First-principles data

r2SCAN+rVV10 gives monoclinic Hg2 Te3 Zn1 in Cc a ratio of bulk to shear moduli (K/G) of 2.77, a compressional wave velocity of 3.06 km s⁻¹, a transverse speed of sound of 1.51 km s⁻¹, an average sound velocity of 1.70 km s⁻¹, a Debye temperature θD of 159 K and a minimum lattice thermal conductivity of 0.33 W m-1 K-1.